DFT results

Compound & Space group & System & Method & Result \\
\hline
BSeF & R3m & calculated at 300 K & r2SCAN+rVV10 & lattice thermal conductivity along [001] 3.4 W/m·K \\
Cu₂InGaO₄ & P3̄m1 & (011̄1) surface, half a layer of Ga termination above O, from the bulk band edges & r2SCAN & VBM depth below vacuum 4.4 eV \\
KSr2PuO6 & P21/c & - & r2SCAN+U & number of electrons in occupied 3p states per K atom 6.0; normalized first moment of the occupied K 3p projected density of states about the VBM -11.58 eV; number of electrons in occupied 6d states per Pu atom 1.7; normalized first moment of the occupied Pu 6d projected density of states about the VBM -2.97 eV; number of electrons in occupied 5f states per Pu atom 4.7; normalized first moment of the occupied Pu 5f projected density of states about the VBM -1.70 eV \\
Sr₆IrBi₂ & P6̄2m & - & r2SCAN+rVV10 & Sr 4d PDOS at E_F (states/eV/Sr atom) 0.25; Ir 5d PDOS at E_F (states/eV/Ir atom) 0.076; Bi 6s PDOS at E_F (states/eV/Bi atom) 0.010; Bi 6p PDOS at E_F (states/eV/Bi atom) 0.085 \\
AuAs3Te4 & I4/mmm & - & r2SCAN+rVV10 & ΔH_f 0.1 eV atom⁻¹ \\
Pd₅ZnP & P4/mmm & - & r2SCAN & unscreened free-carrier plasma energy ħω_p 4.66 eV; minimum principal-axis bare plasma energy ħω_p,min 4.44 eV; plasmonic figure of merit −ε′/ε″ at 633 nm 0.16; solar absorptance α_s (opaque) 39 %; visible light transmittance of a 10 nm film 19 %; spectral width of the hyperbolic regime 0.00 eV \\
B2 FeCo & Pm3̄m & - & r2SCAN & second-highest principal plasma energy divided by the highest 1; total solar absorptance of a smooth, flat surface 38 %; luminous transmittance in daylight (10 nm film) 26 %; plasmonic figure of merit −ε′/ε″ at 633 nm 0.04; reflectance (633 nm) 53 %; difference in %R between polarizations (λ = 633 nm) 0 points \\
TiTaSe₄ & C2/m & - & r2SCAN+rVV10 & exfoliation energy (E_exf) 22.6 meV Å⁻²; E_exf per atom 81 meV/atom; monolayer DOS at E_F 0.37 per eV per atom; monolayer WF 5.07 eV; layer thickness between outermost atomic planes 3.18 Å \\